DFT results

1. KNaIn2IBr3 in #6: SCAN (remark: doubtful: it includes the strain energy of another functional's geometry) ΔE_mix vs. P2/m KNaIn2I4 and P2/m KNaIn2Br4 0.928 meV atom⁻¹